First-principles data

According to DFT-PBEsol, Zn2STe (P3m1) has a lattice constant a of 4.036 Å, a lattice constant c of 6.644 Å, a density of 5.146 g/cm³, a mean distance to the nearest neighbour of 2.399 Å, a shortest distance from Te to its first shell of neighbours of 2.561 Å and a longest distance from Te to its first shell of neighbours of 2.631 Å.